- MoSi (space group P4/nmm), on the lattice of MoAl: PBEsol+DMFT electronic heat capacity coefficient γ 1.500 mJ/(mol K²)
- NbS8Ta4 (space group P63/mmc, hexagonal): r²SCAN energy above hull 0.0 meV/atom, cohesive energy 6.04 eV/atom, states at Fermi level 0.27 per eV per atom, unenhanced Sommerfeld coefficient 8.3 mJ/(mol K²), density 7.33 g/cm³, formation energy with spin-orbit coupling -1.275 eV/atom
- cubic NiO3Sr: r2SCAN+U energy above hull 147 meV/atom, states at Fermi level 0.48 per eV per atom, unenhanced Sommerfeld coefficient 5.70 mJ/(mol K²), density 5.73 g/cm³
- Ba3Cr2S6 (space group R-3c, rhombohedral): r²SCAN isochoric heat capacity (50 K) 74 J/(mol K), isochoric heat capacity (100 K) 162 J/(mol K), isochoric heat capacity (200 K) 234 J/(mol K), isochoric heat capacity (298 K) 254 J/(mol K), isochoric heat capacity (600 K) 270 J/(mol K), isochoric heat capacity (1000 K) 273 J/(mol K)
- GaHfIr2 (space group P4/mmm, tetragonal): r²SCAN energy above hull 63 meV/atom, cohesive energy 6.68 eV/atom, states at Fermi level 0.33 per eV per atom, unenhanced Sommerfeld coefficient 3.12 mJ/(mol K²), density 16.84 g/cm³, formation energy with spin-orbit coupling -0.800 eV/atom
- IrPdRh2 (space group R-3m, rhombohedral): r²SCAN energy above hull 39 meV/atom, cohesive energy 5.51 eV/atom, states at Fermi level 1.22 per eV per atom, unenhanced Sommerfeld coefficient 11.52 mJ/(mol K²), density 14.82 g/cm³, formation energy with spin-orbit coupling 0.013 eV/atom
- CoCuNiTi, slab model of the (110) surface, about 8 Å thick, with Al for the outermost Cu: PBEsol+DMFT electronic heat capacity coefficient γ 5.696 mJ/(mol K²)
- B4CaRu (space group Pbam, orthorhombic): r²SCAN energy above hull 27 meV/atom, cohesive energy 5.97 eV/atom, states at Fermi level 0.32 per eV per atom, unenhanced Sommerfeld coefficient 4.56 mJ/(mol K²), density 5.05 g/cm³
- zircon-type AsO4Y: r²SCAN mean linear thermal expansion coefficient at 300 K 3.901 10⁻⁶/K, mean Grüneisen parameter at 300 K 0.700, heat capacity at constant pressure at 300 K 109.86 J/(mol K), entropy at 298.15 K 111.12 J/(mol K) [experiment: heat capacity 120.75 J/(mol K) (single crystal, 298.15 K)]
- Ir2Si4Y3 (space group C2/m, monoclinic): r²SCAN energy above hull 39 meV/atom, cohesive energy 6.04 eV/atom, states at Fermi level 0.40 per eV per atom, unenhanced Sommerfeld coefficient 8.46 mJ/(mol K²), density 7.53 g/cm³, formation energy with spin-orbit coupling -1.008 eV/atom
- Cu2ScTe4Y (space group P2/m, monoclinic): r2SCAN+rVV10 vibrational entropy (50 K) 53.6 J/(mol K), vibrational entropy (100 K) 138.4 J/(mol K), vibrational entropy (200 K) 257.6 J/(mol K), vibrational entropy (298 K) 332.8 J/(mol K), vibrational entropy (600 K) 470.4 J/(mol K), vibrational entropy (1000 K) 571.2 J/(mol K)
- AlSe2Zr6 (space group Pnnm, orthorhombic): r²SCAN energy above hull 0.0 meV/atom, cohesive energy 5.61 eV/atom, states at Fermi level 0.63 per eV per atom, unenhanced Sommerfeld coefficient 13.32 mJ/(mol K²), density 6.49 g/cm³